Computed values

DFT-r2SCAN predicts that ScAg4In [F-43m, no. 216] has a stiffness coefficient c11 of 138 GPa, a stiffness coefficient c12 of 74.9 GPa and a stiffness coefficient c44 of 47.8 GPa.
HSE06 + spin-orbit coupling predicts that n-type carriers in Sr2MgCrN4 [Pmmn, no. 59] has a Seebeck coefficient α for a doping density of 1e+18/cm³ at 600 K of -646 uV/K, a Seebeck coefficient α for a doping density of 1e+19/cm³ at 600 K of -448 uV/K, a Seebeck coefficient α for a doping density of 1e+20/cm³ at 600 K of -252 uV/K and a Seebeck coefficient α for a doping density of 1e+21/cm³ at 600 K of -81 uV/K.
DFT-r2SCAN predicts that Hf3Pd4Zn4 [Immm, no. 71] has an unscreened plasma energy of the conduction electrons of 4.28 eV, a minimum unscreened plasma energy over polarizations of 2.60 eV, a ħω of the lowest plasmon of 13.28 eV, a Q_LSP (−ε′/ε″) at 633 nm of 0.37, an opaque-surface solar absorptance α_sol of 37 % and a visible light transmittance of a 10 nm film of 28 %.
DFT-r2SCAN predicts that La2MgIrO6 [P21/c, no. 14] has an electron density-of-states effective mass of 3.9 m₀, a N_c at 300 K of 2e+20 cm^-3, a gap to the next-higher conduction band in the same spin channel of 0.00 eV, an energy offset to the CBM of the other spin channel of 2.67 eV, a hole effective mass m_h* of 3.8 m₀ and a m_h* (DOS) of 3.6 m₀.
r2SCAN+rVV10 predicts that C14H11KO4 [C2/c, no. 15] has a m_e* of 5.00 m₀.
r2SCAN+rVV10 gives Rb2TeSe4 [C2/m, no. 12] a per-atom electron population of the occupied Rb(4p) states of 6.0, a band center ε_4p − E_VBM of occupied Rb states of -10.89 eV, a per-atom electron population of the occupied Te(5s) states of 1.9, a band center ε_5s − E_VBM of occupied Te states of -10.72 eV, a per-atom electron population of the occupied Te(5p) states of 3.8 and a band center ε_5p − E_VBM of occupied Te states of -2.77 eV.
DFT-r2SCAN predicts that RaCaSe2 [R-3m, no. 166] (in the unit cell of RaPbSe2) has a wavenumber of the lowest-lying optical phonon at the Brillouin zone centre (negative if imaginary) of 73.84 1/cm, a mean electronic dielectric constant ε_∞ of 4.857, a direction-averaged n(0) of 2.204 and a birefringence (n_e − n_o) of 0.017.
DFT-HSE06 gives TlGa(SeO4)2 [C2/m] a calculated E_g (direct) of 4.82 eV, a calculated band gap including spin-orbit coupling of 4.52 eV and a calculated minimum vertical band gap in the presence of SOC of 4.79 eV.
DFT-r2SCAN predicts that KV5S8 [Cm, no. 8] (T/K = 600) has a median group velocity v_g of the heat carriers in the direction of maximum thermal conductivity of 2.2 km s⁻¹ and a median lifetime of heat-carrying phonons along the direction of highest thermal conductivity of 2.7 ps.
DFT-PBEsol predicts that a neutral nickel-on-zinc antisite in Fe2NiZnN [P4/mmm, no. 123] (relative to the pure elements, supercell of 30 atoms) has a defect formation energy of 0.6 eV.
DFT-HSE06 gives Al on Ge's site in CaMgGe2O6 [C2/c] a transition level ε(2+/1+) measured from the VBM of 0.50 eV, a transition level ε(2+/1+) measured down from the CBM of 4.67 eV, a transition level ε(1+/0) measured from the VBM of 0.92 eV, a donor ionization energy (1+/0) of 4.25 eV, an acceptor ionization energy (0/1-) of 1.34 eV and a transition level ε(0/1-) measured down from the CBM of 3.83 eV.
r2SCAN+rVV10 gives Sr2PbI6 [C2/m] a formation energy from the elements of -1.5 eV atom⁻¹.
DFT-PBEsol predicts that yttrium indate (YInO3) [Pnma, no. 62] (+3% biaxial strain in (001), no Poisson relaxation) has a wavenumber of the lowest-lying optical phonon at the Brillouin zone centre (negative if imaginary) of 64.27 1/cm.
DFT-r2SCAN gives lithium strontium germanate (Li2SrGeO4) [P3121, no. 152] an E_hull of 0.0 meV per atom, an energy of cohesion of 4.96 eV atom⁻¹ and a calculated density of 4.14 g cm⁻³.
HSE06 + spin-orbit coupling predicts that electrons in Ca3AsCl3 [Pm-3m] has a Seebeck coefficient α for a doping density of 1e+18/cm³ at 300 K of -526 uV/K, a Seebeck coefficient α for a doping density of 1e+19/cm³ at 300 K of -329 uV/K, a Seebeck coefficient α for a doping density of 1e+20/cm³ at 300 K of -149 uV/K and a Seebeck coefficient α for a doping density of 1e+21/cm³ at 300 K of -44 uV/K.
HSE06 + spin-orbit coupling predicts that n-type carriers in Al2SeO6 [Pnnm, no. 58] has a maximum S²σ/τ at 300 K of 9.0 ×10¹⁰ W/(m K² s), a maximum S²σ/τ at 600 K of 20 ×10¹⁰ W/(m K² s) and a maximum S²σ/τ at 900 K of 27 ×10¹⁰ W/(m K² s).
DFT-r2SCAN predicts that the (102) surface of YCu2Sn2 [P4/nmm] has a work function of 4.2 eV.
PET-OMAD-S (machine-learned potential) gives In3Ga2Bi5 [R3m, no. 160] a G_Hill of 14.56 GPa, an E_Hill of 38.52 GPa, a c11 of 57.96 GPa, a c12 of 25.90 GPa, a c13 of 23.48 GPa and a c33 of 64.64 GPa.
r2SCAN+U+rVV10 gives saltonseaite (K3NaMnCl6) [R-3c] a total magnetic moment per atom of 0.0 μ_B/atom.
DFT-r2SCAN predicts that post-perovskite calcium iridate has a visible light transmittance of a 10 nm film of 89 %, a spectral extent of optical hyperbolicity of 0.58 eV and a mean imaginary dielectric constant ε₂ due to interband transitions at wavelengths of 800 to 2500 nm of 7.0.
DFT-r2SCAN gives Ag4InBi [F-43m, no. 216] a wavelength at the reflectance minimum of 650 nm and a R at the reflectance dip of 61 %.
DFT-r2SCAN gives TaNb2O8 [P-1, no. 2] a B_0 of 174 GPa.
DFT-PBEsol gives MoAl2Cu [Pmmm] (remark: without LO-TO splitting) a highest Γ-point phonon frequency of 325 1/cm.
DFT-r2SCAN predicts that Ga6Cr4Se15 [Cm, no. 8] has a K/μ of 1.81, a longitudinal wave velocity of 3.96 km s⁻¹, a transverse sound velocity of 2.23 km s⁻¹, a Debye sound velocity v_D of 2.48 km s⁻¹, a Debye temperature of 258 K and an amorphous limit of the lattice thermal conductivity of 0.57 W/m·K.
DFT-PBEsol predicts that CoWF6 [R-3, no. 148] (in the unit cell of MnWF6) has a wavenumber of the lowest-lying optical phonon at the Brillouin zone centre (negative if imaginary) of 24.15 1/cm.
r2SCAN+rVV10 gives Ba2AsI [R-3m, no. 166] a lattice contribution to the thermal conductivity along a at 300 K (Boltzmann transport, r2SCAN functional) of 2.32 W/m·K, a phonon thermal conductivity along b at 300 K from r²SCAN Boltzmann transport calculations of 2.32 W/m·K, a c-axis lattice thermal conductivity at 300 K from the Boltzmann transport equation with r2SCAN of 1.55 W/m·K, a κ-weighted median phonon MFP (r2SCAN, BTE, 300 K) of 15.4 nm, an average LTC at 300 K excluding isotope scattering, from r2SCAN Boltzmann transport calculations of 2.07 W/m·K and a relative weight of four-phonon processes in the scattering of heat-conducting phonons at 300 K (r2SCAN Boltzmann transport) of 17.0 %.
r2SCAN + spin-orbit coupling gives electrons in ThSiSe [I4/mmm] (remark: The undoped crystal's own electrons and holes change the coefficient by 10 μV/K or more up to 10²⁰ per cm³ at 300 K, up to 10²¹ at 600 K and up to 10²¹ at 900 K, and the second set's often at heavier doping and lower temperature too. Those values, of which some even have their sign reversed, hang on the overlap, and on giving electrons and holes the same relaxation time. r2SCAN can close a real gap. HSE06 gives these bands no gap) a maximum S²σ/τ at 300 K of 66 ×10¹⁰ W/(m K² s).
r2SCAN+rVV10 gives body-centered cubic Na (100) grown on hexagonal Hf (10-11) a W_sep of 1.26 J m⁻², a minimum atom–atom distance between film and substrate of 3.21 Å and a contact potential difference Φ(Na) − Φ(Hf) of -1.34 eV.
DFT-r2SCAN gives Y4RuIr2 [R-3m] a plasma energy of 3.38 eV, a Fermi velocity v_F (rms) of 4.63 ×10⁵ m/s, a ρ_0λ product of 20.8 ×10⁻¹⁶ Ω m², an ω_p,min of 3.03 eV, a maximum plasma frequency of 3.55 eV and a product of resistivity and electron mean free path along the most favourable axis of 19.0 ×10⁻¹⁶ Ω m².
DFT-HSE06 gives MgZnGa4O8 [Amm2, no. 38] (in the unit cell of MgZnAl4O8) a threshold energy for strong absorption (10 per micrometer) of 6.631 eV, a reflectivity at 589 nm of 8.995 %, an optical constant n at 589 nm of 1.857, an extinction coefficient at 589 nm of 0.000, an optical constant n at 193 nm of 2.149 and an extinction coefficient at 193 nm of 0.121. Measurements on unstrained Zn0.5Mg0.5Ga2O4 (alloy, spinel, Fd-3m) find a refractive index of 1.935 (single crystal, at 800 nm, ellipsometry).
PET-MAD-S 1.6 (machine-learned potential) gives FrCsAgInCl6 [F-43m] a G_Hill of 15.02 GPa, an E_Hill of 38.72 GPa, a highest Γ-point phonon frequency of the simulation cell of 269.2 1/cm, a ΔH_mix relative to Fr2AgInCl6 (Fm-3m) and Cs2AgInCl6 (Fm-3m) of -4.043 meV per atom, a VRH Poisson's ratio of 0.289 and an aggregate compressional wave velocity V_P of 3.349 km s⁻¹.
DFT-r2SCAN predicts that the (100) surface plane of TiCoNiZn [I-4m2, no. 119] (film 7.7 angstroms in thickness) has an average nearest-neighbor distance of 2.431 Å, a film thickness measured between the outermost atomic centers of 6.190 Å and a minimum distance between any two atoms of 2.343 Å.